{"formula": "Na4SeSO8", "sg": "F222", "xc": "PBE", "static dielectric constant": 6.6}
{"formula": "vacancy-ordered double perovskite cesium tin(IV) chloride", "xc": "PBE", "static dielectric constant": 6.5}
{"formula": "Mg5Zn2O7", "sg": "C2/m", "case": "+1.5% uniaxial strain along [010]", "xc": "r2SCAN", "static dielectric constant": 13.3}
{"formula": "Li3Lu(BO3)2", "sg": "P-3", "xc": "r2SCAN", "static dielectric constant": 11.8}
{"formula": "BeCdSSe", "sg": "P3m1", "xc": "PBEsol", "remark": "doubtful", "static dielectric constant": 10.1}
{"formula": "ZnSiN2 (zinc silicon nitride)", "sg": "R3m", "xc": "PBEsol", "remark": "doubtful", "static dielectric constant": 10.9}
{"formula": "CsIn(OH)4", "sg": "C2", "xc": "r2SCAN", "static dielectric constant": 8.7}
{"formula": "Rb4Br3Cl", "sg": "Im-3m", "measured": "RbCl0.25Br0.75 (alloy, Fm-3m): static permittivity = 5.08 (single crystal, 298 K)", "xc": "r2SCAN+D4", "static dielectric constant": 7.4}